Calculated properties

According to DFT-r2SCAN, WNbTa2B4 (Amm2) has a DOS(EF) of 0.27 per eV per atom. According to r2SCAN+rVV10, V2NiSe6 (C2/m) has a DOS(EF) of 0.27 per eV per atom. According to DFT-r2SCAN, Y5Ru2In2 (Cmce) has a DOS(EF) of 0.68 per eV per atom. At the DFT-r2SCAN level, Al6AuCuLa2 (P4mm) shows a DOS(EF) of 0.25 per eV per atom. According to DFT-r2SCAN, Sc3Pt4Ga4 (Immm) has a DOS(EF) of 0.59 per eV per atom. According to DFT-r2SCAN, Zn6Ag2Pt (C2/c) has a DOS(EF) of 0.24 per eV per atom. According to DFT-r2SCAN, In2AuHf3 (P4/mmm) has a DOS(EF) of 0.55 per eV per atom. At the DFT-r2SCAN level, Ga6Cu6Zr (Immm) shows a DOS(EF) of 0.22 per eV per atom. According to r2SCAN+U, Cr2Ag5Cl12 (C2/m) has a DOS(EF) of 0.083 per eV per atom. According to DFT-r2SCAN, In3Pt2Ca2 (C2/m) has a DOS(EF) of 0.34 per eV per atom. At the DFT-r2SCAN level, Ga6InCa (Pmm2) shows a DOS(EF) of 0.29 per eV per atom. According to r2SCAN+rVV10, MnCe3K3S8 (R-3m) has a DOS(EF) of 0.98 per eV per atom. According to DFT-r2SCAN, LaMg3Sn2 (C2/m) has a DOS(EF) of 0.46 per eV per atom. At the DFT-r2SCAN level, ScMn2Ge2 (I4/mmm) shows a DOS(EF) of 0.68 per eV per atom. At the DFT-r2SCAN level, Zr2HfC2 (C2/c) shows a DOS(EF) of 0.45 per eV per atom. At the DFT-r2SCAN level, Rh4Yb3Ge13 (Pm-3n) shows a DOS(EF) of 0.54 per eV per atom.